First-principles data

Within DFT (r2SCAN), CaAuCdIn [Cmc21] is found to have an average volume of calcium atoms by Bader partitioning of 14.8 Å3, an average volume of gold atoms by Bader partitioning of 28.2 Å3, an average volume of cadmium atoms by Bader partitioning of 24.5 Å3 and an average volume of indium atoms by Bader partitioning of 26.0 Å3. Within r²SCAN+rVV10, C13H10N2O4 [P-1] is found to have an elastic constant C11 of 25.4 GPa, an elastic constant C12 of 7.7 GPa, an elastic constant C13 of 9.6 GPa, an elastic constant C22 of 18.9 GPa, an elastic constant C23 of 7.3 GPa and an elastic constant C33 of 25.5 GPa. Within r²SCAN+U+rVV10, VF4 [Cmmm] is found to have a width of the fully spin-polarized energy window below the VBM of 1.94 eV and a CBM offset between the two spin channels of 0.69 eV. YCoPdSi2 [I-4m2] was studied in DFT (r2SCAN), where its density of states at the Fermi level equals 0.42 per eV per atom. SrGe2P2 [P42mc] (T/K = 300) was studied in DFT (r2SCAN), where its frequency below which phonons contribute 50% of κL equals 37 1/cm and its frequency below which phonons contribute 90% of κL equals 112 1/cm. Antimony substituting for tin in Ba5SnTe6 [C2/m] was studied in r²SCAN+rVV10 with HSE06 band edges (remark: further charges may be stable), where its number of unpaired electrons per defect of charge +1 equals 0.00, its number of unpaired electrons per defect of charge -1 equals 0.00, its number of unpaired electrons per defect of charge -2 equals 1 and its number of unpaired electrons per defect of charge -3 equals 0.00. Rhodium substituting for zinc in chalcopyrite ZnGeAs2 (sublattice concentration 1/8) was studied in DFT (r2SCAN), where its calculated highest occupied to lowest unoccupied eigenvalue gap equals 0.000 eV. Within DFT (r2SCAN), Pd5ZnAl6 [P2/m] is found to have a hyperbolic window width of 0.00 eV and a mean interband ε″ (800–2500 nm) of 18. ordered K1.5Na0.5FeO4 [P-3m1] was studied in r²SCAN+U shifted to the HSE06 gap, where its ordinary refractive index at 589 nm equals 1.98 and its refractive index for 589 nm light polarised parallel to the c-axis equals 2.06. Within DFT (r2SCAN), Li8SiO6 [P63cm] (at 300 K) is found to have a median free path ℓ of the phonons that carry heat of 31 nm, a thermal-conductivity-weighted median phonon group velocity of 5.1 km s⁻¹ and a median lifetime of the phonons responsible for heat conduction of 5.8 ps. Within DFT (r2SCAN), Gd3(BO3)2F3 [C2/c] is found to have a specific heat capacity at constant volume cV (T = 298 K) of 0.387 J/(g K). NiIr2Sn4 [R-3m] was studied in DFT (r2SCAN), where its Ni 3d orbital occupancy per atom equals 8.9, its Ni 3d-band center vs. EF (occupied states) equals -1.82 eV, its Ir 5d orbital occupancy per atom equals 8.2, its Ir 5d-band center vs. EF (occupied states) equals -2.76 eV, its Sn 5s orbital occupancy per atom equals 1.4 and its Sn 5s-band center vs. EF (occupied states) equals -7.67 eV.